| Formula | Space group | System | Functional | Remark | Result |
|---|---|---|---|---|---|
| monoclinic PbTi3O7 | P2_1/m | oxygen self-interstitial | HSE | further charges may be stable | (0/2-) level relative to the valence band maximum 1.43 eV; (0/2-) level's depth below the conduction band minimum 1.89 eV |
| delafossite copper indium oxide | - | magnesium incorporated on the copper sublattice | HSE | - | (+/0) level relative to the valence band maximum 1.59 eV; (+/0) level's depth below the conduction band minimum 0.10 eV |